{"formula": "Mn2TiSb", "sg": "Fm-3m, #225", "xc": "GGA-PBEsol", "conventional cell volume [Å³]": 215.5, "number of formula units Z": 4, "volume per atom [Å³]": 13.47}
{"formula": "Au3Pd", "sg": "Pmm2, #25", "xc": "r²SCAN", "conventional cell volume [Å³]": 67.50, "number of formula units Z": 1}